DFT results

1. C5H6MnN2O6 (P21/c): r2SCAN+U+rVV10 hole effective mass at 15° from the c axis 8.1 mₑ, m* of holes at 15° from the normal to (100) 11 mₑ
2. Al4Y2Sr6O15 (C2), Si_Al center, Wyckoff position 4c at (0.01, 0.5, 0.23): r2SCAN with HSE06 band edges (remark: further charges may be stable) (1+/1-) defect level above the top of the valence band 5.23 eV, (1+/1-) defect level below the bottom of the conduction band 0.49 eV